First-principles data

r2SCAN+rVV10 run on tellurium [R3̄, No. 148], T = 300 K finished: lattice thermal conductivity κL of an individual 100 nm crystallite along the a axis = 1.3 W/(m·K), grain-interior phonon thermal conductivity parallel to b at 100 nm grain size = 1.3 W/(m·K), lattice thermal conductivity κL of an individual 100 nm crystallite along the c axis = 0.50 W/(m·K)
PET-MAD-S 1.6 (machine-learned potential) run on TlSe-type InGaSe₂ [I4/mcm, No. 140], at a pressure of 1 GPa finished: average volume per atom = 25 Å³/atom
HSE06+D3(BJ) run on HfGeSn2Se8 [P-1], on the lattice of HfZrSn2Se8 (remark: doubtful) finished: computed lowest direct band-gap energy E_dir = 0.288 eV
PBEsol run on Ga1 Ni4 Ta1 (010) [C2/m, No. 12], slab thickness = 15.5 Å finished: electron work function = 4.7 eV
r2SCAN run on Ag1 Ca2 Rh1 [P4/mmm, No. 123] finished: optical absorption per unit volume of a small spherical particle in water between 400 and 700 nm = 33 μm²/μm³, optical absorption per unit volume of a small spherical particle in water between 700 and 1350 nm = 4.6 μm²/μm³
r2SCAN shifted to the HSE06 gap run on double perovskite Eu₂HoTaO₆ finished: RI (589 nm, ⊥ bc plane) = 2.64, refractive index n in the crystallographic c direction at λ = 589 nm = 2.81, real part of the refractive index for E ∥ b at 589 nm = 2.87
r2SCAN run on Hg1 Mg3 Se4 [P4̄3m, No. 215] finished: powder SHG coefficient = 12.7 pm/V, largest nonlinear optical coefficient d with fundamental and second harmonic polarised in the same direction = 17.4 pm/V, refractive index = 2.31, Miller's ratio = 0.156 pm/V
r2SCAN run on Ge1 S2 Sr1 [Pmc2₁, No. 26] finished: average on-site IFC (Sr) = 80 N/m, average on-site IFC (Ge) = 116 N/m, average on-site IFC (S) = 94 N/m
r2SCAN run on In2 Mo1 Ti5 [I4/mmm, No. 139] finished: indium 5p occupation number per atom = 2.6, centroid of the occupied In 5p PDOS (EF = 0) = -2.64 eV
r2SCAN run on pyrochlore yttrium ruthenate (100), terminated by half a layer of Y₂Ru₂ over O finished: E_surf = 2.1 J/m²
r2SCAN+rVV10 run on As1 Se4 Ti1 [C2/m, No. 12] finished: wavelength at the reflectance minimum = 510 nm, reflectance at the dip = 32 %
HSE06 run on Cu3 Ge1 O4 [Cm, No. 8] finished: computed band gap = 0.3 eV
r2SCAN run on As4 Ca1 Co4 La1 [P4/mmm, No. 123] finished: ΔEf = -0.7 eV/atom
r2SCAN+rVV10 with HSE06 band edges run on α-diarsenic triselenide, substitutional Al impurity at the As site (Al_{As}), 4e position (0.37, 0.2, 0.76), grown under conditions most conducive to this defect (remark: further charges may be stable) finished: defect formation enthalpy with the Fermi energy at midgap = 0.79 eV
OFR2 run on In6 Ir1 [P4/mmm, No. 123], (110) plane strained biaxially by -1.5% finished: D(E) averaged from about 0.2 eV below to about 0.2 eV above EF = 0.465 states/eV per atom
r2SCAN shifted to the HSE06 gap run on K1 S4 Sc1 [P4/nbm, No. 125] finished: computed blueshift of the absorption onset from the bandgap = 1.26 eV, absorption threshold for vertical transitions at α = 10 μm⁻¹ = 2.97 eV, direct optical absorption coefficient α at λ = 589 nm = 0.00 per μm, ideal solar cell efficiency η (thickness L = 0.5 μm, direct absorption) = 3.4 %
HSE06 run on Ga2 In1 N3 [Cm, No. 8] finished: minimum vertical separation between the two lowest conduction bands near the CBM (HSE06, up to 5 eV) = 2.48 eV
r2SCAN+rVV10 run on amorphous Ti–Ga–Si–O (18.6 at.% Ti, 10.5 at.% Ga, 6 at.% Si and 64.9 at.% O) (remark: a learned potential made the glass; this method failed its lab check; its conductivities tend to be low) finished: Allen-Feldman thermal conductivity at 600 K = 1.12 W/(m·K)
r2SCAN run on HfPd [Pm-3m], (111) surface, ending in half a plane of Hf over Pd finished: direction-averaged surface stress (tensile positive) = 1.2 N/m
r2SCAN+SOC run on Cu1 S2 Sc1 [C2/m, No. 12] finished: spin splitting ΔEVB = 0.00 meV, spin-splitting coefficient αVB = 0.00 eV Å, conduction-electron spin splitting = 0.00 meV, CB spin-splitting coefficient α = 0.00 eV Å
PBE run on L12 HfRh₃ finished: longitudinal sound speed cl = 5.32 km/s, S-wave velocity VS = 2.96 km/s, ΘD = 391 K; vs experimental value: Debye temperature = 400 K (Cu3Au type, calorimetric, annealed 3 h at 1700 °C, low-temperature specific heat)
PET-OMat-S (machine-learned potential) run on Hf5 Mo1 N6 (101̄0) [P6̄2m, No. 189], slab thickness = 13.8 Å finished: E_surf = 1.9 J/m²
r2SCAN run on Au1 Mg6 Pd2 [P3̄m1, No. 164] finished: total DOS at the Fermi energy calculated with SOC = 0.33 per eV per atom
r2SCAN+rVV10 with HSE06 band edges run on I4/mmm In(110) on Fm-3m SrTe(100) (remark: this method failed a lab check: a barrier's change between two metals on one substrate) finished: barrier height ΦBn = 1.03 eV, barrier height ΦBp = 1.17 eV
PET-MAD-S 1.6 (machine-learned potential) run on Cs5 F4 I1 [C2/m, No. 12] finished: ΔEf = -2.6 eV/atom
r2SCAN+rVV10 run on tetragonal Ta₂B(001)/rock-salt NiO(100) stack (remark: this method failed a lab check: work of separation) finished: ideal work of separation (W_sep) = 3.86 J/m²
r2SCAN run on Mo1 N3 Na3 [Cc, No. 9] finished: ΔE(VB1–VB2) = 0.02 eV
r2SCAN+rVV10 run on Ba2TiS4 [P21/m], (001) surface, ending in Ba over S finished: E_surf = 0.6 J/m²
PET-OMAD-S+D3(BJ) (machine-learned potential) run on Hf1 Pt2 S2 Se4 [Cm, No. 8] (remark: doubtful: it relaxed to a cell whose proportions differ from the given one's by over 8%; without LO-TO splitting) finished: highest-frequency Γ mode without LO–TO splitting = 350 cm⁻¹
r2SCAN+rVV10 run on S7 Sn3 Te1 Zr1 [P3m1, No. 156] finished: average volume per atom = 24 Å³/atom
r2SCAN run on Ca1 Ir3 P2 [C2/m, No. 12] finished: unscreened Drude plasma energy = 2.68 eV, smallest principal Drude plasma energy ħω_p = 1.50 eV, first (lowest) plasmon energy = 20.69 eV, solar energy absorption of an opaque layer = 51 %, visible light transmittance of a 10 nm film = 25 %, hyperbolic spectral bandwidth Δ(ħω) = 0.00 eV
r2SCAN+U run on Co1 Cr1 H2 O4 [P3̄m1, No. 164] finished: absolute value of the nuclear quadrupole coupling constant of chromium = 2.75 MHz, maximum chromium nuclear quadrupole resonance (NQR) frequency = 1.43 MHz, EFG tensor eigenvalue Vzz for H = 0.44 ×10²¹ V/m², EFG asymmetry parameter η at the H site = 0.01, absolute value of the nuclear quadrupole coupling constant of hydrogen = 0.030 MHz, maximum hydrogen nuclear quadrupole resonance (NQR) frequency = 0.023 MHz